Calculated properties

compound & space group & system & functional & remark & result \\
\hline
Ca8 Pt2 Si1 & Cm & - & r2SCAN & - & V/N 30 Å³ per atom \\
WSe₂(0001) with a SrSn₂As₂(0001) overlayer & - & - & r2SCAN+rVV10 with HSE06 band edges & this method failed a lab check: a barrier's change between two metals on one substrate & φBn 0.268 eV; φBp 1.15 eV \\
Y5Rh2Zn & I4/mcm & - & r2SCAN & - & bulk modulus K 63 GPa \\
Cr2 Mn1 O8 Pt1 & Cmmm & - & r2SCAN+U & - & Mn-3d N(EF) per eV per Mn atom 0.11; Pt-5d N(EF) per eV per Pt atom 0.25; Cr-3d N(EF) per eV per Cr atom 0.53; O-2p N(EF) per eV per O atom 0.18 \\
F8 Hg1 Li1 Mg2 & Cmmm & - & r2SCAN shifted to the HSE06 gap & - & refractive index at 589 nm for light polarized along a 2.86; real part of the refractive index for E ∥ b at 589 nm 1.61; n (E ∥ c, λ = 589 nm) 2.48 \\
Pb4 S4 Se3 Sr4 Te1 & R3m & - & HSE06 & - & heat of formation -1.4 eV atom⁻¹ \\
scandium carbodiimide (Sc₂(CN₂)₃) & R3̄c & - & r2SCAN & - & Sc RMS displacement per axis at 0 K 0.044 Å; C RMS displacement per axis at 0 K 0.058 Å; N RMS displacement per axis at 0 K 0.064 Å \\
Ga1 Ru1 Zn2 & P6₃/mmc & - & PBEsol & - & lowest optical phonon frequency at Γ (imaginary shown as negative) 63.44 1/cm; e-ph resistivity at 300 K (I ∥ ab) 26.70 uOhm cm; c-axis electron-phonon resistivity at 300 K 46.71 uOhm cm; electron-phonon coupling constant λ 0.652; electronic mean free path at T = 300 K 4.170 nm \\
B3 Cd4 Gd1 O10 & Cm & based on the r2SCAN crystal structure & HSE06 & - & theoretical minimum direct energy gap 3.78 eV \\
CH₃CsN₂O & P2₁2₁2₁ & - & r2SCAN+rVV10 & - & N–H nearest-neighbor distance 1.02 Å; C–O nearest-neighbor distance 1.28 Å; Cs–O nearest-neighbor distance 2.96 Å \\
LaNb2O6Cl & Pnma & - & r2SCAN & - & E_hull 5 meV per atom; cohesive energy Ec 6.60 eV atom⁻¹; density ρ 5.03 g/cm3 \\
Rb4H4Te2O10·10H2O & P-1 & - & r2SCAN & - & Te 5p orbital occupancy per atom 1.3; Te 5p-band center vs. VBM (occupied states) -4.95 eV; O 2p orbital occupancy per atom 5.0; O 2p-band center vs. VBM (occupied states) -2.49 eV \\
Au2 Ba2 O8 Sr3 & Fmm2 & - & LDA & doubtful: it includes the strain energy of another functional's geometry & heat of formation -2.3 eV atom⁻¹ \\
Co1 Pd2 Pt1 Te6 & R3̄ & - & AM05 & - & density of electronic states g(E) within roughly 0.2 eV on either side of the Fermi level 0.479 states/eV per atom \\
Cd5 S1 Te4(100) & I4̄m2 & slab thickness = 9.0 Å & HSE12s & - & theoretical direct gap Eg,dir 2.049 eV \\
N1 Pt1 Y3 & Cmcm & - & r2SCAN & - & V/N 21 Å³ per atom \\